potassium lanthanum ferrocyanide in P-31c by r²SCAN -> avg. on-site spring constant k of K 33 N/m, avg. on-site spring constant k of La 164 N/m, avg. on-site spring constant k of Fe 615 N/m, avg. on-site spring constant k of C 697 N/m, avg. on-site spring constant k of N 601 N/m
YScO3(100) (Pnma)/PbTiO3(110) (Pm-3m) junction by r2SCAN+rVV10 with HSE06 band edges -> barrier height for holes going from YScO3 to PbTiO3 -0.85 eV, barrier height for electrons going from PbTiO3 to YScO3 2.75 eV
Cr2FeIr9 in P4/mmm by r2SCAN+SOC -> MCA constant 3.34 MJ/m³, MCA energy 1.1 meV per magnetic atom, magnetic anisotropy field H_K 21 T, hardness parameter κ 5.02, upper limit of the energy product 33 kJ/m³, spin part of the magnetisation 0.41 T
Ga2AlPAs2(010) surface in Imm2, 7.9 Å film by vdW-DF2 -> computed minimum direct band gap 1.430 eV